When CuHf2S4 in No. 227 is calculated with r2SCAN, the reflectance at a wavelength of 450 nm is 34 %, the reflectance at a wavelength of 550 nm is 35 %, the reflectance at a wavelength of 633 nm is 33 % and the reflectance at a wavelength of 650 nm is 30 %. When PtAl2 on 6H-SiC(000-1) is calculated with r2SCAN with HSE06 band edges (remark: this method failed its lab check), the n-type Schottky barrier height is 1.07 eV and the p-type Schottky barrier height is 1.84 eV. We ran r2SCAN on AsGe(001) in No. 15 and found that its VBM depth below vacuum is 5.4 eV. We ran r2SCAN with HSE06 band edges on phosphorus substituting for silicon in kyanite (Al2O5Si) in No. 2 (site 2i at 0.21 0.7 0.07) and found that its ZPL energy for hole capture by the -1 charge state is 5.73 eV, its lattice relaxation energy for hole capture by the -1 charge state is 3.15 eV, its mean phonon energy of the q → q + 1 hole-capture transition with q = -1 is 52 meV, its Huang–Rhys factor S (lower bound, hole capture, q = -1) is 60.5, its classical barrier for nonradiative hole capture in charge state -1 is 0.53 eV and its PL peak position for radiative hole capture by the -1 charge state is 2.58 eV. We ran r2SCAN on Hf2N2Rh in No. 139 and found that its mean Bader charge on rhodium atoms is -0.70 e, its mean Bader charge on hafnium atoms is 2.13 e and its mean Bader charge on nitrogen atoms is -1.78 e. When CaBe2Ge2-type Ir2Si2Tb is calculated with r2SCAN, the Fermi-level density of states is 0.44 per eV per atom. When a nitrogen-on-boron antisite neighboring a boron monovacancy in h-BN is calculated with r2SCAN (remark: the host may rearrange around N_B–v_B(-3); N_B–v_B(-3) may not be converged), the (-2/-3) triple acceptor level above the valence band is 4.16 eV. When ordered Mg0.5Hg0.5SiP2 in No. 82 is calculated with r2SCAN + spin-orbit coupling, the n_i at 900 K is 2.4e+15 cm^-3. When BrCs4FO in No. 11 is calculated with r2SCAN+rVV10, the energy spacing of the two uppermost valence bands is 0.00 eV. When Br2Ca6HN3 in No. 164 is calculated with r2SCAN, the n-type DOS effective mass is 2.3 m_0, the effective density of states at the conduction band edge at 300 K is 8.9e+19 cm^-3, the energy separation to the next conduction band is 0.16 eV, the m_h* is 6.6 m_0, the hole density-of-states effective mass is 22 m_0 and the N_v at 300 K is 2.7e+21 cm^-3. When carbon substituting for oxygen in Cu2O4W in No. 2 (site 2i at 0.13 0.66 0.6) is calculated with r2SCAN with HSE06 band edges, the Franck–Condon relaxation energy on electron trapping by the 0 charge state is 0.34 eV, the average phonon energy for electron capture in charge state 0 is 46 meV and the emission linewidth at 300 K for electron capture by the 0 charge state is 0.35 eV. We ran r2SCAN on Mo4Nb5Ti2 in No. 12 and found that its V_zz at the Ti nucleus is -0.76 ×10²¹ V/m², its Ti quadrupolar asymmetry parameter η_Q is 0.75, its absolute value of the nuclear quadrupole coupling constant of titanium is 4.56 MHz and its highest-frequency Ti NQR line is 0.919 MHz. When AlCa2Si2 in No. 71 is calculated with r2SCAN, the ρλ product along the least favorable axis is 66.7 ×10⁻¹⁶ Ω m². We ran r2SCAN on dilute oxygen substituting for boron in B6Ga3Ni20 in No. 225 and found that its ΔH_sol at saturation is 4.12 eV and its ΔV is 2.1 Å³ per solute atom. When BeLi2Se4Sn in No. 82 (at 1 GPa) is calculated with PBEsol, the hole effective mass (harmonic mean over directions) is 0.503 m_0. We ran r2SCAN on As3Cd2Hg2K in No. 166 and found that its ρ_calc is 6.827 g/cm³, its average nearest-neighbour interatomic distance is 2.777 Å, its a-axis lattice constant is 4.513 Å, its unit-cell edge length c is 36.81 Å and its mean distance between the mercury site and the 3 closest atoms is 2.626 Å. When CrRhS3 in No. 11 is calculated with r2SCAN+rVV10, the ρ_calc is 4.90 g/cm³ and the crystal binding energy relative to isolated atoms is 4.58 eV atom⁻¹. We ran r2SCAN on CaMg30O32Sn in No. 123 and found that its 5s orbital population per Sn atom (occupied states) is 1.7, its DOS-weighted average of E − E_VBM over occupied Sn 5s states is -4.74 eV, its 5p orbital population per Sn atom (occupied states) is 1.1, its DOS-weighted average of E − E_VBM over occupied Sn 5p states is -6.64 eV, its 2p orbital population per O atom (occupied states) is 5.5 and its DOS-weighted average of E − E_VBM over occupied O 2p states is -5.12 eV. We ran r2SCAN+rVV10 on SO2 in Aea2 and found that its specific heat at constant volume at 298 K is 0.863 J g⁻¹ K⁻¹. When SbB3O6 in C2 (at 600 K) is calculated with r2SCAN, the κ-weighted median phonon group velocity for transport along the least conductive direction is 1.9 km/s. We ran r2SCAN on CaO6Sc2Ti in No. 146 (remark: signs depend on the cell's orientation) and found that its e11 is -0.57 C m⁻², its e14 is 0.10 C m⁻², its e15 is -0.39 C m⁻², its e22 is -0.01 C m⁻², its e31 is -0.40 C m⁻² and its e33 is -0.12 C m⁻². When scheelite-type BiF4Li is calculated with r2SCAN, the shear modulus of elasticity is 26.6 GPa, the E is 71.7 GPa, the Poisson's coefficient ν is 0.35, the ρ_calc is 6.22 g/cm³, the bulk modulus of elasticity is 77.3 GPa and the universal elastic anisotropy (A_U) is 0.81. We ran PBEsol on Ba4I5P in No. 12 (remark: doubtful) and found that its effective mass of electrons is 0.51 m_0. When SrIr3B2 in P6/mmm is calculated with r2SCAN, the V_zz at the Sr nucleus is 16.6 ×10²¹ V/m², the Sr quadrupolar asymmetry parameter η_Q is 0.00, the absolute value of the nuclear quadrupole coupling constant of strontium is 122 MHz, the highest-frequency Sr NQR line is 20.4 MHz and the B quadrupolar asymmetry parameter η_Q is 0.00. We ran an optimally tuned hybrid with spin-orbit coupling on Ba2InSbSe5 in No. 36 (on the r2SCAN+rVV10 structure) and found that its computed smallest direct band-gap energy E_g,dir is 2.21 eV. We ran r2SCAN on M-type HoO4Ta and found that its n-type DOS effective mass is 3.2 m_0, its effective density of states at the conduction band edge at 300 K is 1.4e+20 cm^-3, its energy separation to the next conduction band is 0.08 eV, its m_h* is 2.3 m_0, its hole density-of-states effective mass is 2.8 m_0 and its N_v at 300 K is 1.2e+20 cm^-3. When Au7Ca3Ge4 in No. 44 is calculated with r2SCAN, the density of states at the Fermi energy including spin-orbit interaction is 0.35 per eV per atom. We ran r2SCAN on a dilute Cu solute in Ag4Sb2Sr in No. 166 (remark: it replaces Ag) and found that its ΔH_sol at saturation is 0.22 eV and its ΔV is -7.5 Å³ per solute atom. We ran PBEsol on ordered Mg0.2Hg0.8S0.2Te0.8 in No. 119 (at 3 GPa) and found that its volume is 30 Å3/atom. When In2La3Ni4 in No. 12 is calculated with r2SCAN (remark: metallic, and in good metals electrons carry most of the heat), the K/G is 3.61, the longitudinal wave velocity is 3.74 km/s, the shear sound velocity is 1.68 km/s, the v_m is 1.90 km/s, the T_Debye is 203 K and the lower limit of lattice thermal conductivity is 0.51 W m-1 K-1. We ran HSE06 on AlCsP2S6Te in No. 5 and found that its computed energy band gap is 2.9 eV. We ran r2SCAN on TmCoSi2 in Cmcm and found that its median phonon energy weighted by contribution to the resistivity at 77 K is 13 meV.